First-principles data

| Compound | Symmetry | Functional | Result |
|---|---|---|---|
| MnPd7P2 | I4/mmm | DFT-r2SCAN | reflectance at 450 nm 52 %; reflectance at 550 nm 55 %; reflectance at 633 nm 57 %; reflectance at 650 nm 57 % |
| Rb2PbSeS | P2_1/m | r²SCAN+rVV10 | distance to the convex hull 16 meV/atom; energy of cohesion 3.15 eV atom⁻¹; density 4.22 g/cm^3; E_form (SOC) -1.019 eV atom⁻¹ |
| K3Mn2SnCl9 | P-3m1 | r²SCAN+U+rVV10 | tin 5p occupation number per atom 1.4; chlorine 3p occupation number per atom 5.7; chlorine 3p band centre (filled states only, valence band top at zero) -2.96 eV |
| FeTa2S6 | Cm | r²SCAN+rVV10 | mh* (∥ a) 1.8 m₀; mh* along b 2.4 m₀; effective hole mass along the ab-plane normal 17 m₀ |